compound, space group, system, method, remark, result
Ga5Al3Sb2As6, Amm2, -, r²SCAN, -, "maximum zone-centre vibrational frequency of the computational cell 368.5 cm^-1; E_mix (ref. Ga₅Al₃Sb₈ and Ga₅Al₃As₈, both Amm2) 17.74 meV atom⁻¹"
FeMn4, I4/m, at 4 GPa, MEAM (force field), -, maximum zone-centre vibrational frequency of the computational cell 217.9 cm^-1
Cs2CaBrClI2, Immm, -, r²SCAN, -, "maximum zone-centre vibrational frequency of the computational cell 246.2 cm^-1; E_mix (ref. Cs₂CaCl₂I₂ and Cs₂CaBr₂I₂, both I4/mmm) 0.825 meV atom⁻¹"
orthorhombic TaNiCo₂Cu₂, "Imm2, No. 44", -, EAM (force field), -, "maximum zone-centre vibrational frequency of the computational cell 444.8 cm^-1; E_mix (ref. TaNiCu₄ and TaNiCo₄, both F4̄3m) 9.820 meV atom⁻¹"
orthorhombic Hf₂MnNi, "Immm, No. 71", -, MACE-MPA-0 (machine-learned potential), -, maximum zone-centre vibrational frequency of the computational cell 179.0 cm^-1
monoclinic GeSn₂Te₃, "C2/m, No. 12", -, GGA-PBEsol, -, maximum zone-centre vibrational frequency of the computational cell 147.0 cm^-1
rhombohedral ZrMnCo₃Cu, "R3m, No. 160", -, r²SCAN, doubtful, "maximum zone-centre vibrational frequency of the computational cell 354.1 cm^-1; E_mix (ref. ZrCo₄Cu and ZrMn₄Cu, both F4̄3m) -135.3 meV atom⁻¹"
rhombohedral LaBiFe₂O₆, "R32, No. 155", -, HSE, -, maximum zone-centre vibrational frequency of the computational cell 703.9 cm^-1; maximum site-projected spin moment 4.184 Bohr magnetons
monoclinic PoTeSe₄, "C2, No. 5", -, LDA, doubtful: it relaxed to a cell whose proportions differ from the given one's by over 8%, maximum zone-centre vibrational frequency of the computational cell 172.3 cm^-1
chalcopyrite ZnGeAs₂, "I4̄2d, No. 122", -, HSE, -, maximum zone-centre vibrational frequency of the computational cell 278.7 cm^-1
tetragonal CrRh₄CuGa₂, "P4/mmm, No. 123", under 2.5 GPa, PET-OMat-S (machine-learned potential), -, maximum zone-centre vibrational frequency of the computational cell 255.2 cm^-1
rock salt CaSe, -, -, PET-OMAD-S (machine-learned potential), -, maximum zone-centre vibrational frequency of the computational cell 191.8 cm^-1
monoclinic BrCl, "Cm, No. 8", -, r2SCAN+D3(BJ), -, maximum zone-centre vibrational frequency of the computational cell 357.3 cm^-1
tetragonal PbCu₂O₂, "I4₁/amd, No. 141", -, HSE, -, maximum zone-centre vibrational frequency of the computational cell 600.1 cm^-1
Li2GeTe3, Imm2, -, PET-OMAD-S+D3(BJ) (machine-learned potential), -, maximum zone-centre vibrational frequency of the computational cell 387.4 cm^-1
orthorhombic ordered RaBe₂As₀.₅P₁.₅, "Amm2, No. 38", -, HSE, -, "maximum zone-centre vibrational frequency of the computational cell 567.0 cm^-1; E_mix (ref. RaBe₂P₂ and RaBe₂As₂, both I4/mmm) 2.307 meV atom⁻¹"
orthorhombic CrWSi₄, "F222, No. 22", -, HSE, -, maximum zone-centre vibrational frequency of the computational cell 488.7 cm^-1